formula; space group; functional; relative energy of the ZrBeSi-type form [meV per atom]
half-Heusler ScPdBi; F-43m; DFT (r2SCAN); 273